We ran PBE on GeSc$_{2}$Se$_{2}$Te$_{2}$ (Pmm2) and found that its unit-cell volume (14 atoms) is 375.2 Å³ and its volume per atom is 26.80 Å³.
We ran r²SCAN on Mg$_{2}$Au$_{4}$Zn (C2/m) and found that its volume of the unit cell is 258.4 Å³ and its number of atoms in the cell is 14.
We ran r²SCAN on Ba5InGa2 (I4/mcm) and found that its unit cell volume is 1361 Å³ and its number of formula units Z is 4.
We ran r²SCAN on α-CsCl (Pm$\bar{3}$m) and found that its volume of the unit cell (2 atoms) is 70.94 Å³.